Calculated properties

[r²SCAN+rVV10] C18H20N2O4S2 (space group P-1, No. 2): energy above hull = 231 meV/atom, cohesive energy = 4.79 eV/atom, density = 1.52 g/cm³
[r²SCAN+rVV10] AgScI4 (space group P2/m): energy above hull = 30 meV/atom, cohesive energy = 3.22 eV/atom, density = 5.23 g/cm³, formation energy with spin-orbit coupling = -1.001 eV/atom
[r²SCAN+rVV10] Sr8Sb5Br (space group I-4, No. 82): energy above hull = 7 meV/atom, cohesive energy = 3.63 eV/atom, density = 4.71 g/cm³, formation energy with spin-orbit coupling = -1.418 eV/atom
[DFT-r2SCAN] Ca6Si6O17(OH)2 (space group P-1, No. 2): energy above hull = 4 meV/atom, cohesive energy = 6.07 eV/atom, density = 2.69 g/cm³; vs measured: Ca6Si6O17(OH)2 (xonotlite): density 2.71 g/cm³
[DFT-r2SCAN] Na2Nb2SeS3 (space group P3m1): energy above hull = 7 meV/atom, cohesive energy = 4.67 eV/atom, density = 4.57 g/cm³
[DFT-r2SCAN] BaZn3Sn4O12 (space group Im-3): energy above hull = 79 meV/atom, cohesive energy = 4.55 eV/atom, density = 7.02 g/cm³, formation energy with spin-orbit coupling = -1.864 eV/atom
[r²SCAN+rVV10] GaSnIBr4 (space group C2/m, No. 12): energy above hull = 60 meV/atom, cohesive energy = 2.74 eV/atom, density = 3.47 g/cm³, formation energy with spin-orbit coupling = -0.754 eV/atom
[DFT-r2SCAN] BaPtO3 (space group C2/m, No. 12): energy above hull = 24 meV/atom, cohesive energy = 4.96 eV/atom, density = 8.20 g/cm³, formation energy with spin-orbit coupling = -1.729 eV/atom
[r²SCAN+rVV10] C10H10Cl10Cu3N2 (space group P-1, No. 2): energy above hull = 162 meV/atom, cohesive energy = 4.23 eV/atom, density = 2.32 g/cm³
[DFT-r2SCAN] zircon-type TaBO4: energy above hull = 0.0 meV/atom, cohesive energy = 7.18 eV/atom, density = 8.00 g/cm³, formation energy with spin-orbit coupling = -2.927 eV/atom; vs measured: density 7.86 g/cm³ (behierite)
[r²SCAN+rVV10] TaCl4F (space group I-4, No. 82): energy above hull = 0.0 meV/atom, cohesive energy = 4.44 eV/atom, density = 3.64 g/cm³, formation energy with spin-orbit coupling = -2.028 eV/atom; vs measured: density 3.57 g/cm³ (tetragonal, calculated from X-ray cell)
[DFT-r2SCAN] CaMg3Si4O12 (space group C2): energy above hull = 16 meV/atom, cohesive energy = 6.11 eV/atom, density = 3.20 g/cm³
[r²SCAN+rVV10] Cs2Sc2PaSe6 (space group C2/m): energy above hull = 2 meV/atom, cohesive energy = 4.83 eV/atom, density = 4.95 g/cm³, formation energy with spin-orbit coupling = -1.825 eV/atom
[DFT-r2SCAN] Cs2BiWO4(PO4) (space group Ibca, No. 73): energy above hull = 0.0 meV/atom, cohesive energy = 5.17 eV/atom, density = 5.58 g/cm³, formation energy with spin-orbit coupling = -2.215 eV/atom
[DFT-r2SCAN] BaAg4Cu3F12 (space group Im-3): energy above hull = 92 meV/atom, cohesive energy = 3.63 eV/atom, density = 5.50 g/cm³
[r²SCAN+U] V3O5F3 (space group Cc, No. 9): energy above hull = 60 meV/atom, density = 3.91 g/cm³